1. orthorhombic MgSnP2 (magnesium tin phosphide) [Pmc2_1, no. 26]: r2SCAN magnetic moment 0.00 μB/formula unit
2. tetragonal KTcP (potassium technetium phosphide) [P4/nmm, no. 129]: r²SCAN+rVV10 (remark: the magnetic order is undecided) total magnetic moment 0.00 μB per formula unit
3. tetragonal intermetallic RbFe6Co14Ga10 [P-4m2, no. 115]: r2SCAN (remark: the magnetic order is undecided) magnetic moment per formula unit 34.38 μB
4. monoclinic BaCuNiF6 (barium copper nickel fluoride) [C2, no. 5]: HSE06 (remark: another spin order may be lower) magnetic moment per formula unit 3.00 μB
5. rhombohedral Na3Mn3CrSe8 (sodium manganese chromium selenide) [R-3m, no. 166]: r2SCAN net moment per formula unit 14.00 μB
6. cubic intermetallic NbFeCo4 [F-43m, no. 216]: r2SCAN (remark: another spin order may be lower) magnetic moment per formula unit 8.15 μB
7. CuO [C2/m]: r2SCAN net magnetic moment 0.00 μB/formula unit
8. monoclinic SbP4O12 [P2_1, no. 4]: r2SCAN net moment 1.00 μB/formula unit
9. tetragonal intermetallic VRhGa2 [P4/mmm, no. 123]: r2SCAN net magnetic moment 0.00 μB per formula unit
10. trirutile Ta2VO6: r²SCAN+U magnetic moment 0.00 μB per formula unit
11. HfNF [P21/m]: r2SCAN magnetic moment 0.00 μB per formula unit
12. cubic CaIn2O4 (calcium indium oxide) [Fd-3m, no. 227]: r²SCANh total magnetic moment per formula unit 0.00 μB
13. orthorhombic ZrTi3Be3Si3 (zirconium titanium beryllium silicide) [Amm2, no. 38]: r2SCAN magnetic moment per formula unit 0.00 μB
14. Ca2HfGeO6 [P21/c]: PBE net magnetic moment 0.00 μB/formula unit
15. Rb3YF6 [I4/mmm]: r2SCAN magnetic moment per formula unit 0.00 μB
16. tetragonal CsMn2AsS [I4mm, no. 107]: PBE magnetic moment 0.00 μB per formula unit